DFT results

Task: estimate the r2SCAN with spin–orbit coupling result for electrons in Sr2ZnTe2F2 (space group P-4m2).
Answer: S (300 K, doping 1e+18 cm⁻³) -335 μV/K, S (300 K, doping 1e+19 cm⁻³) -154 μV/K, S (300 K, doping 1e+20 cm⁻³) -52 μV/K and S (300 K, doping 1e+21 cm⁻³) -68 μV/K

Q: What does r2SCAN with spin–orbit coupling give for holes in Ag2Al2TeSe3 (space group C2)?
A: The S (300 K, doping 1e+18 cm⁻³) is 497 μV/K, the S (300 K, doping 1e+19 cm⁻³) is 309 μV/K, the S (300 K, doping 1e+20 cm⁻³) is 172 μV/K and the S (300 K, doping 1e+21 cm⁻³) is 90 μV/K.

Q: What does HSE06 with spin–orbit coupling give for electrons in Sr5Si3 (space group I4/mcm)?
A: The S (300 K, doping 1e+18 cm⁻³) is 41 μV/K, the S (300 K, doping 1e+19 cm⁻³) is 38 μV/K, the S (300 K, doping 1e+20 cm⁻³) is 5 μV/K and the S (300 K, doping 1e+21 cm⁻³) is -27 μV/K.

Q: What does r2SCAN with spin–orbit coupling give for mobile holes (h⁺) in ZrAsO4F (space group C2/m, No. 12) (remark: The holes are so heavy that they may hop rather than move in bands, which the calculation assumes)?
A: The S (300 K, doping 1e+18 cm⁻³) is 793 μV/K, the S (300 K, doping 1e+19 cm⁻³) is 595 μV/K, the S (300 K, doping 1e+20 cm⁻³) is 396 μV/K and the S (300 K, doping 1e+21 cm⁻³) is 196 μV/K.

Task: estimate the r2SCAN with spin–orbit coupling result for CB electrons in BaTi5O11 (barium titanium oxide) (space group P21/c, No. 14).
Answer: S (300 K, doping 1e+18 cm⁻³) -626 μV/K, S (300 K, doping 1e+19 cm⁻³) -428 μV/K, S (300 K, doping 1e+20 cm⁻³) -236 μV/K and S (300 K, doping 1e+21 cm⁻³) -77 μV/K

Task: estimate the r2SCAN with spin–orbit coupling result for holes in TlSmS2 (space group R-3m).
Answer: S (300 K, doping 1e+18 cm⁻³) 367 μV/K, S (300 K, doping 1e+19 cm⁻³) 181 μV/K and S (300 K, doping 1e+20 cm⁻³) 56 μV/K

Q: What does r2SCAN with spin–orbit coupling give for holes in Zr3Al4C6 (space group R-3m) (remark: The undoped crystal's own electrons and holes change the coefficient by 10 μV/K or more up to 10²¹ per cm³ at 300 K, up to 10²¹ at 600 K and up to 10²¹ at 900 K, and the second set's often at heavier doping and lower temperature too. Those values hang on the overlap, and on giving electrons and holes the same relaxation time. r2SCAN can close a real gap. HSE06 gives these bands no gap)?
A: The S (300 K, doping 1e+18 cm⁻³) is 2 μV/K, the S (300 K, doping 1e+19 cm⁻³) is 2 μV/K, the S (300 K, doping 1e+20 cm⁻³) is 3 μV/K and the S (300 K, doping 1e+21 cm⁻³) is 5 μV/K.

Q: What does r2SCAN with spin–orbit coupling give for CB electrons in intermetallic BaMg3Sn2 (space group C2/m, No. 12) (remark: The undoped crystal's own electrons and holes change the coefficient by 10 μV/K or more up to 10²¹ per cm³ at 300 K, up to 10²¹ at 600 K and up to 10²¹ at 900 K, and the second set's often at heavier doping and lower temperature too. Those values, of which some even have their sign reversed, hang on the overlap, and on giving electrons and holes the same relaxation time. r2SCAN can close a real gap. HSE06 gives these bands no gap)?
A: The S (300 K, doping 1e+18 cm⁻³) is 11 μV/K, the S (300 K, doping 1e+19 cm⁻³) is 11 μV/K, the S (300 K, doping 1e+20 cm⁻³) is 10 μV/K and the S (300 K, doping 1e+21 cm⁻³) is -1 μV/K.

Task: estimate the HSE06 with spin–orbit coupling result for mobile holes (h⁺) in InB5O10H2 (space group C2, No. 5) (remark: The holes are so heavy that they may hop rather than move in bands, which the calculation assumes).
Answer: S (300 K, doping 1e+18 cm⁻³) 786 μV/K, S (300 K, doping 1e+19 cm⁻³) 588 μV/K, S (300 K, doping 1e+20 cm⁻³) 390 μV/K and S (300 K, doping 1e+21 cm⁻³) 192 μV/K

Task: estimate the HSE06 with spin–orbit coupling result for CB electrons in half-Heusler PtYSb.
Answer: S (300 K, doping 1e+18 cm⁻³) -459 μV/K, S (300 K, doping 1e+19 cm⁻³) -316 μV/K, S (300 K, doping 1e+20 cm⁻³) -203 μV/K and S (300 K, doping 1e+21 cm⁻³) -65 μV/K

Q: What does r2SCAN with spin–orbit coupling give for mobile holes (h⁺) in Ba2SnTe3 (barium tin telluride) (space group C2/c, No. 15)?
A: The S (300 K, doping 1e+18 cm⁻³) is 685 μV/K, the S (300 K, doping 1e+19 cm⁻³) is 487 μV/K, the S (300 K, doping 1e+20 cm⁻³) is 293 μV/K and the S (300 K, doping 1e+21 cm⁻³) is 114 μV/K.

Task: estimate the HSE06 with spin–orbit coupling result for mobile holes (h⁺) in BaSr2ZrO5 (barium strontium zirconium oxide) (space group Immm, No. 71).
Answer: S (300 K, doping 1e+18 cm⁻³) 745 μV/K, S (300 K, doping 1e+19 cm⁻³) 546 μV/K, S (300 K, doping 1e+20 cm⁻³) 349 μV/K and S (300 K, doping 1e+21 cm⁻³) 160 μV/K